Computed values

Crystal	Symmetry	Theory	Result
V2Mo4Ga3C3	C2/c	DFT (r2SCAN)	V 3d projected DOS at the Fermi level (states/eV per V atom) 1.19; Mo 4d projected DOS at the Fermi level (states/eV per Mo atom) 1.00; Ga 4s projected DOS at the Fermi level (states/eV per Ga atom) 0.041; Ga 4p projected DOS at the Fermi level (states/eV per Ga atom) 0.14; C 2p projected DOS at the Fermi level (states/eV per C atom) 0.070
PtCuGa2	P-1, #2	DFT (r2SCAN)	Pt 5d projected DOS at the Fermi level (states/eV per Pt atom) 0.21; Cu 3d projected DOS at the Fermi level (states/eV per Cu atom) 0.081; Ga 4s projected DOS at the Fermi level (states/eV per Ga atom) 0.066; Ga 4p projected DOS at the Fermi level (states/eV per Ga atom) 0.27
Ca2Cu6P5	I4/mmm, #139	DFT (r2SCAN)	Ca 3d projected DOS at the Fermi level (states/eV per Ca atom) 0.11; Cu 3d projected DOS at the Fermi level (states/eV per Cu atom) 0.095; P 3p projected DOS at the Fermi level (states/eV per P atom) 0.23
Ca5Ag2Ge	I4/mcm, #140	DFT (r2SCAN)	Ca 3d projected DOS at the Fermi level (states/eV per Ca atom) 0.33; Ag 4d projected DOS at the Fermi level (states/eV per Ag atom) 0.022; Ge 4s projected DOS at the Fermi level (states/eV per Ge atom) 0.013; Ge 4p projected DOS at the Fermi level (states/eV per Ge atom) 0.37
Sc2HfIr5B2	P4/mbm, #127	DFT (r2SCAN)	Sc 3d projected DOS at the Fermi level (states/eV per Sc atom) 0.10; Hf 5d projected DOS at the Fermi level (states/eV per Hf atom) 0.13; Ir 5d projected DOS at the Fermi level (states/eV per Ir atom) 0.24; B 2p projected DOS at the Fermi level (states/eV per B atom) 0.068
Pd5Zn2Al	I4/mmm, #139	DFT (r2SCAN)	Pd 4d projected DOS at the Fermi level (states/eV per Pd atom) 0.23; Zn 3d projected DOS at the Fermi level (states/eV per Zn atom) 0.010; Al 3p projected DOS at the Fermi level (states/eV per Al atom) 0.40
double perovskite La2CuIrO6	P-1, #2	r²SCAN+U	La 5d projected DOS at the Fermi level (states/eV per La atom) 0.009; La 4f projected DOS at the Fermi level (states/eV per La atom) 0.005; Cu 3d projected DOS at the Fermi level (states/eV per Cu atom) 0.015; Ir 5d projected DOS at the Fermi level (states/eV per Ir atom) 0.34; O 2p projected DOS at the Fermi level (states/eV per O atom) 0.037
Sc2InSe	R3m, #160	DFT (r2SCAN)	Sc 3d projected DOS at the Fermi level (states/eV per Sc atom) 0.87; In 5s projected DOS at the Fermi level (states/eV per In atom) 0.031; In 5p projected DOS at the Fermi level (states/eV per In atom) 0.28; Se 4p projected DOS at the Fermi level (states/eV per Se atom) 0.028